intermetallic WMnCo₂ (space group Fm3̄m, no. 225) was studied in r2SCAN + SOC, where its orbital moments (spins along a, W) equals -0.053 μB, its orbital moments (spins along a, Mn) equals 0.017 μB and its orbital moments (spins along a, Co) equals 0.079 μB.

a CaTiO₃(001)/AlP(110) junction was studied in r2SCAN+rVV10 with HSE06 band edges, where its valence offset (film less substrate) equals -3.28 eV and its conduction offset (film less substrate) equals -1.62 eV.

Ti8CuC4 (space group C2/m) was studied in r2SCAN meta-GGA, where its reflectance (450 nm) equals 41 %, its reflectance (550 nm) equals 41 %, its reflectance (633 nm) equals 47 % and its reflectance (650 nm) equals 48 %.

intermetallic MnPt₁₅ (space group Pm3̄m, no. 221) was studied in vdW-DF2, where its energy of formation equals 0.00 eV/atom.

zirconium rhodium germanide (Zr₂RhGe) (space group P2₁/m, no. 11) was studied in r2SCAN meta-GGA, where its lowest optical phonon at the zone centre (negative if imaginary) equals 87.37 cm⁻¹.

Within r2SCAN+rVV10, C₁₄H₂₀Cl₂N₂Na₂O₇S₂ (space group C2, no. 5) is found to have a bulk over shear modulus of 1.97, a longitudinal sound speed of 4.09 km/s, a transverse sound speed of 2.25 km/s, a mean sound speed of 2.51 km/s, a Debye temperature of 347 K and a minimum lattice thermal conductivity of 1.0 W/(m K).

SnMnGeO₅ (space group C2/c, no. 15) was studied in HSE06 hybrid DFT, where its calculated least direct gap equals 3.29 eV and its calculated band gap with spin-orbit coupling equals 3.23 eV.

intermetallic UCo₄Sn (space group F4̄3m, no. 216) was studied in r2SCAN meta-GGA, where its states at Fermi level with spin-orbit coupling equals 1.12 per eV per atom.

Within r2SCAN meta-GGA, yttrium silver bismuth sulfide (YAg₂BiS₄) (space group P2/m, no. 10) is found to have an electronic permittivity of 10.2, an ionic permittivity of 37.7, a refractive index of 3.20, a birefringence of 0.326, a reflectance below the gap of 0.274 and an electronic polarisability of 31.5 Å³ per formula unit.

Within r2SCAN+rVV10, Zn₇GeF₁₆ (space group Pm, no. 6) is found to have an energy of formation of -2.53 eV/atom.

Mg vacancy in MgZnSn2As4 (space group I-4) was studied in r2SCAN+rVV10 with HSE06 band edges (remark: further charges may be stable), where its transition level above valence band (+1/-2) equals 0.38 eV and its transition level below conduction band (+1/-2) equals 0.59 eV.

Within r2SCAN+rVV10, SbPO4 (space group P21/m) is found to have a density of 4.46 g/cm³, an energy above competing phases of -73 meV/atom and a cohesive energy of 5.02 eV/atom. When it is measured, the density is 4.45 g/cm³ (X-ray density).

Within r2SCAN meta-GGA, hafnium nickel boride (HfNi₂B₄) (space group Immm, no. 71) is found to have an energy of formation of -0.49 eV/atom.

Within r2SCAN meta-GGA, HgZn2SeTe2 (space group Imm2) (+0.5% uniaxial strain along [010]) is found to have an energy relative to the unstrained cell of 0.131 meV/atom and a uniaxial stress, positive in tension of 0.291 GPa.

Within r2SCAN meta-GGA, Ag3F4 (space group I4/mmm) is found to have a states at the Fermi level of 0.57 per eV per atom.

iridium antimonide (IrSb₂) (space group P2₁/c, no. 14) was studied in r2SCAN meta-GGA, where its band gap's slope at 300 K (by vibrations at a fixed lattice) equals -0.50 meV/K, its band gap's zero point shift (by vibrations at a fixed lattice) equals -61 meV and its band gap's shift at 300 K (by vibrations at a fixed lattice) equals -173 meV.